First-principles data

- Mn8Nb3Sc (space group Cm): DFT (r2SCAN) highest spin moment in any atom-centred sphere 3.15 μ_B